First-principles data

Q: What does DFT-r2SCAN give for orthorhombic PdAu2Bi [Pmmn]?
A: The number of electrons in occupied 4d states per Pd atom is 9.4, the barycentre of the filled part of the Pd 4d band referenced to the Fermi energy is -2.55 eV, the number of electrons in occupied 5d states per Au atom is 9.7, the barycentre of the filled part of the Au 5d band referenced to the Fermi energy is -4.21 eV, the number of electrons in occupied 6s states per Bi atom is 1.9 and the barycentre of the filled part of the Bi 6s band referenced to the Fermi energy is -10.80 eV.

Task: estimate the DFT-r2SCAN result for cubic Y12Cu6Sn [Im-3].
Answer: number of electrons in occupied 4d states per Y atom 2.1, barycentre of the filled part of the Y 4d band referenced to the Fermi energy -1.60 eV, number of electrons in occupied 3d states per Cu atom 9.7, barycentre of the filled part of the Cu 3d band referenced to the Fermi energy -3.61 eV, number of electrons in occupied 5s states per Sn atom 1.4 and barycentre of the filled part of the Sn 5s band referenced to the Fermi energy -7.75 eV

Task: estimate the DFT-r2SCAN result for tetragonal Dy5Ir4Si10 [P4/mbm].
Answer: number of electrons in occupied 5d states per Dy atom 2.3, barycentre of the filled part of the Dy 5d band referenced to the Fermi energy -3.05 eV, number of electrons in occupied 5d states per Ir atom 8.1, barycentre of the filled part of the Ir 5d band referenced to the Fermi energy -3.58 eV, number of electrons in occupied 3p states per Si atom 2.8 and barycentre of the filled part of the Si 3p band referenced to the Fermi energy -3.53 eV

Q: What does DFT-r2SCAN give for KBC3F5 [P21/c]?
A: The number of electrons in occupied 3p states per K atom is 6.0, the occupied K 3p band center relative to the valence band maximum is -11.85 eV, the number of electrons in occupied 2p states per B atom is 1.0, the occupied B 2p band center relative to the valence band maximum is -5.93 eV, the number of electrons in occupied 2p states per C atom is 2.5 and the occupied C 2p band center relative to the valence band maximum is -4.81 eV.

Task: estimate the r²SCAN+rVV10 result for orthorhombic (NH4)2MoS4 [Pnma].
Answer: number of electrons in occupied 3p states per S atom 4.6 and occupied S 3p band center relative to the valence band maximum -1.76 eV

Q: What does DFT-r2SCAN give for hexagonal YAuGe [P-62m]?
A: The number of electrons in occupied 4d states per Y atom is 2.1, the barycentre of the filled part of the Y 4d band referenced to the Fermi energy is -2.94 eV, the number of electrons in occupied 5d states per Au atom is 9.6, the barycentre of the filled part of the Au 5d band referenced to the Fermi energy is -5.23 eV, the number of electrons in occupied 4s states per Ge atom is 1.4 and the barycentre of the filled part of the Ge 4s band referenced to the Fermi energy is -9.07 eV.

Task: estimate the DFT-r2SCAN result for monoclinic AcWO4Br [C2/m].
Answer: number of electrons in occupied 2p states per O atom 4.7, occupied O 2p band center relative to the valence band maximum -3.44 eV, number of electrons in occupied 4p states per Br atom 5.4 and occupied Br 4p band center relative to the valence band maximum -0.97 eV

Q: What does DFT-r2SCAN give for Ba3MgGe2O8 [P-3m1]?
A: The number of electrons in occupied 2p states per O atom is 5.2 and the occupied O 2p band center relative to the valence band maximum is -1.51 eV.